Calculated properties

- Y4BiS3 in I4/mmm: PET-OMat-S (machine-learned potential) volume per atom 24 Å³ per atom